First-principles data

AuCsSe₃ (space group C2/c)
functional: r²SCAN+rVV10
highest phonon frequency ω_max: 242 cm-1
average phonon frequency ⟨ω⟩: 106 cm-1
Debye temperature from the mean phonon frequency: 204 K
width of the largest phonon bandgap: 66 cm-1
ZPE: 19.8 meV per atom
isochoric specific heat capacity (298 K): 0.213 J/(g K)

Ag₂CaF₆Mg (space group P2₁/c)
functional: r2SCAN
highest phonon frequency ω_max: 524 cm-1
frequency of the uppermost LO branch as q → 0: 524 cm-1
average phonon frequency ⟨ω⟩: 225 cm-1
Debye temperature from the mean phonon frequency: 432 K
width of the largest phonon bandgap: 16 cm-1
ZPE: 41.9 meV per atom

telluronevskite (Bi₃Se₂Te) (space group P3̄m1)
functional: r²SCAN+rVV10
remark: may be too low, without LO-TO splitting
highest phonon frequency ω_max: 166 cm-1

CuMg2InSe4 (space group Cm)
functional: r²SCAN+rVV10
remark: may be too low, without LO-TO splitting
highest phonon frequency ω_max: 334 cm-1

Ca3ZrSi2O9 (space group P21/c)
functional: r2SCAN
highest phonon frequency ω_max: 1090 cm-1
frequency of the uppermost LO branch as q → 0: 1090 cm-1
average phonon frequency ⟨ω⟩: 415 cm-1
Debye temperature from the mean phonon frequency: 797 K
width of the largest phonon bandgap: 180 cm-1
ZPE: 77.2 meV per atom

MnO₆V₂ (space group C2/c)
functional: r²SCAN+U
highest phonon frequency ω_max: 1004 cm-1
frequency of the uppermost LO branch as q → 0: 1004 cm-1
average phonon frequency ⟨ω⟩: 391 cm-1
Debye temperature from the mean phonon frequency: 749 K
width of the largest phonon bandgap: 90 cm-1
ZPE: 72.6 meV per atom

ordered Hf₀.₅Ti₀.₅S₂ (space group P2/m)
functional: r²SCAN+rVV10
highest phonon frequency ω_max: 371 cm-1
frequency of the uppermost LO branch as q → 0: 364 cm-1
average phonon frequency ⟨ω⟩: 222 cm-1
Debye temperature from the mean phonon frequency: 426 K
width of the largest phonon bandgap: 0 cm-1
ZPE: 41.3 meV per atom

α-quartz GeO₂ (space group P3₁21)
functional: r2SCAN
highest phonon frequency ω_max: 965 cm-1
frequency of the uppermost LO branch as q → 0: 965 cm-1
average phonon frequency ⟨ω⟩: 429 cm-1
Debye temperature from the mean phonon frequency: 822 K
width of the largest phonon bandgap: 236 cm-1
ZPE: 79.7 meV per atom
measured: GeO2 (rutile, P42/mnm): Debye temperature = 773.3 K (293 K, from elastic constants, Hill average of single-crystal elastic constants, ultrasonic pulse)

NbP₂ (space group C2/m)
functional: r2SCAN
remark: may be too low, without LO-TO splitting
highest phonon frequency ω_max: 462 cm-1

MnO₈TaZr₂ (space group C2/m)
functional: r²SCAN+U
highest phonon frequency ω_max: 850 cm-1
average phonon frequency ⟨ω⟩: 356 cm-1
Debye temperature from the mean phonon frequency: 684 K
ZPE: 66.3 meV per atom
isochoric specific heat capacity (298 K): 0.420 J/(g K)

AsBO₅Pb (space group P3₁)
functional: r2SCAN
highest phonon frequency ω_max: 1135 cm-1
frequency of the uppermost LO branch as q → 0: 1128 cm-1
average phonon frequency ⟨ω⟩: 451 cm-1
Debye temperature from the mean phonon frequency: 865 K
width of the largest phonon bandgap: 35 cm-1
ZPE: 83.8 meV per atom

OPuSe (space group P4/nmm)
functional: r2SCAN
remark: has imaginary modes; may be too low, without LO-TO splitting
highest phonon frequency ω_max: 501 cm-1